Simulation summary

At the DFT-LDA level, cubic Ni$_{2}$TiIn [Fm$\bar{3}$m] shows a magnetic moment per formula unit of 0.00 μB.
At the r2SCAN meta-GGA level, monoclinic LiGaGe$_{2}$Se$_{6}$ [Cc] shows a total spin moment per formula unit of 0.00 μB.
At the vdW-DF-cx level, monoclinic YTeCl [P2$_{1}$/m] shows a total magnetization of 0.00 μB per formula unit.
At the r2SCAN meta-GGA level, tetragonal CoIrP [P4/nmm] shows a net magnetic moment per f.u. of 0.00 μB.
According to r2SCAN meta-GGA, orthorhombic LuCrB$_{4}$ [Pbam] has a total magnetization of 0.00 μB per formula unit.
According to r²SCAN+rVV10, NH4VCl3 [P-43m] has a total magnetization of 0.00 μB per formula unit.
According to r2SCAN meta-GGA, KCoInF6 [Imma] (remark: another spin order may be lower) has a magnetic moment of 3.00 μB/formula unit.
According to r2SCAN meta-GGA, SrPbO3 [Pm-3m] has a total spin moment per formula unit of 0.00 μB.
According to r²SCAN+rVV10, RbAuTe [P63/mmc] has a total spin moment of 0.00 μB per formula unit.
According to r²SCAN+rVV10, rhombohedral Hg$_{7}$Zn$_{8}$MnSe$_{8}$S$_{8}$ [R3m] has a net magnetic moment per f.u. of 0.00 μB.
At the r2SCAN meta-GGA level, tetragonal Cr$_{2}$Mn$_{3}$Ga [P4/mmm] shows a total spin moment of 4.90 μB per formula unit.
At the DFT (PBEsol) level, hexagonal BaMg$_{27}$B$_{48}$ [P$\bar{6}$2m] shows a net magnetic moment per f.u. of 0.00 μB.
At the r2SCAN meta-GGA level, tetragonal IrNi$_{3}$Cu$_{3}$ [I4mm] (remark: another spin order may be lower) shows a net magnetic moment per f.u. of 2.14 μB.
At the r2SCAN meta-GGA level, rhombohedral MgVN$_{2}$ [R$\bar{3}$m] shows a total spin moment of 0.00 μB per formula unit.
At the r²SCAN+U level, triclinic CaSc$_{2}$VO$_{6}$ [P1] shows a magnetic moment per formula unit of 1.0 μB.
At the r2SCAN meta-GGA level, monoclinic Nb$_{8}$V$_{2}$Mo [C2/m] shows a net moment of 0.00 μB/formula unit.
At the HSE06 hybrid DFT level, c-Zr3N4 [I-43d] shows a magnetic moment per formula unit of 0.00 μB.
At the HSE06 hybrid DFT level, orthorhombic Zn$_{2}$AlO$_{2}$N [Imm2] shows a magnetic moment per formula unit of 0.00 μB.
According to LDA (VWN), cubic FeMn [Pm$\bar{3}$m] (remark: other calculations of this phase find no net moment) has a magnetic moment per formula unit of 3.21 μB.
At the DFT (PBEsol) level, rhombohedral Cu$_{2}$SnSiO$_{6}$ [R3] (remark: another spin order may be lower) shows a total magnetization of 2.0 μB per formula unit.
At the r2SCAN meta-GGA level, hexagonal Er$_{3}$RhB$_{4}$ [P$\bar{6}$m2] (remark: 4f moments left out) shows a magnetic moment per formula unit of 0.00 μB.
At the rev-vdW-DF2 level, trigonal VSnZrSe$_{6}$ [P3m1] (remark: another spin order may be lower) shows a total spin moment of 1.11 μB per formula unit.
At the AM05 level, MnCu3Te4 [P-43m] (remark: other calculations of this phase find no net moment) shows a total spin moment per formula unit of 2.15 μB.
According to r2SCAN meta-GGA, tetragonal LaMg$_{4}$In$_{2}$ [P4$_{2}$/mnm] has a net moment per formula unit of 0.00 μB.